Simulation summary

Within GGA-PBEsol, the (100) surface of InGa [P4/mmm] is found to have a work function of 4.08 eV.

Within HSE, the (311) IrPt3 surface [Pm-3m, no. 221] (film thickness 11.7 Å) is found to have a work function of 5.57 eV.

the (11-1) NiSi3P2 surface [P1, no. 1] (2 Si termination above Si) was studied in r²SCAN, where its work function equals 5.14 eV.

the (110) A15 Mo3Ga surface (Ga termination above Mo) was studied in r²SCAN, where its work function equals 4.57 eV.

Within r²SCAN, the (101) BaCaGa surface [P4/nmm, no. 129] (film thickness 17.2 Å) is found to have a work function of 2.39 eV.

The (100) surface of MgPt5As [P4/mmm] (ending in Pt3As over MgPt2) was studied in r²SCAN, where its work function equals 5.23 eV.

Within r²SCAN, the (10-10) LaScRh2Ga2 surface [P-3m1, no. 164] (a half-occupied layer of LaSc termination above RhGa) is found to have a work function of 2.91 eV.

Within r²SCAN, the (001) Fe3Co surface [I4/mmm, no. 139] (2 Fe termination above FeCo) is found to have a work function of 3.72 eV.

Within r²SCAN, the (11-20) Chevrel-phase Mo3Se4 surface (Se termination above Se) is found to have a work function of 5.39 eV.

Within r²SCAN, the (001) surface of Hf4C2O [C2/m] is found to have a work function of 3.65 eV.

Within r²SCAN, the (210) ZnAl3 surface [Pm-3m, no. 221] is found to have a work function of 4.28 eV.

Within r²SCAN, the (100) LaRhIrGe2 surface [P4/nmm, no. 129] (LaRhIrGe2 termination above LaRhIrGe2) is found to have a work function of 3.93 eV.

Within r2SCAN+rVV10, the (103) BaAg2Sn2 surface [I4/mmm, no. 139] is found to have a work function of 3.69 eV.

the (001) SrNiGe3 surface [I4mm, no. 107] (a half-occupied layer of Sr termination above Ge) was studied in r²SCAN, where its work function equals 2.60 eV.

the (01-12) LaNi3Al9 surface [R32, no. 155] (LaAl termination above Al, Al and Ni2Al) was studied in r²SCAN, where its work function equals 3.27 eV.

Within r²SCAN, the (10-13) TmScIn surface [P63/mmc, no. 194] is found to have a work function of 3.41 eV.

the (10-10) 4H hexagonal perovskite barium rhodate surface (a half-occupied layer of Ba2O2 termination above 2 O) was studied in r²SCAN, where its work function equals 3.45 eV.

Within r2SCAN+rVV10+SOC, the (101) Y5Sc4Rh4 surface [I4/m, no. 87] (film thickness 11.8 Å) is found to have a work function of 3.15 eV.

A film with its surfaces parallel to the (11-20) planes of molybdenum hemicarbide (≈10 Å thick, Mo → Cr substitution at the outermost Mo sites) was studied in HSE (remark: doubtful: the result may owe much to the strain of another method's geometry), where its work function equals 4.41 eV.

the (100) MgPt5Al2 surface [I4/mmm, no. 139] (film thickness 6.0 Å) was studied in r²SCAN, where its work function equals 4.84 eV.

Within r²SCAN, the (131) MnNi3Ga surface [Cmmm, no. 65] is found to have a work function of 4.46 eV.

The (10-10) surface of Sc3Pt2Sn3 [P-62m] (6.4 Å film) was studied in r2SCAN+SOC, where its work function equals 3.93 eV.

Within r²SCAN, the (0001) Hf3Ti3NiSb2 surface [P-62m, no. 189] (Ti3Sb2 termination above Hf3Ni) is found to have a work function of 4.08 eV.

the (0001) Hf3O surface [R-3c, no. 167] was studied in r²SCAN, where its work function equals 4.29 eV.